Simulation summary

crystal	symmetry	case	theory	surface ionisation energy I at the semilocal level [eV]	surface semi-local DFT electron affinity (EA) [eV]
GeAs<sub>2</sub>O<sub>7</sub>	C2	(100) slab	r2SCAN+rVV10	10.28	6.99
SrH<sub>2</sub>S<sub>4</sub>	P-1	(001) slab	r2SCAN+rVV10	5.57	3.80